Simulation summary

Y2NbPt9 (P4/mmm) / r2SCAN meta-GGA / avg. Bader vol. (Y): 12.2 Å3 / avg. Bader vol. (Nb): 11.6 Å3 / avg. Bader vol. (Pt): 18.2 Å3
Mo3Y2O12 (#32), oxygen vacancy, 4c position, (x, y, z) = (0.01, 0.37, 0.43) / r2SCAN with HSE06 band edges (remark: further charges may be stable) / emission linewidth at room temperature for hole capture by the +1 charge state: 0.73 eV